r²SCAN run on tetragonal potassium zinc antimonide KZn2Sb2 in I4/mmm, (105) face finished: surface energy σ = 0.3 J/m²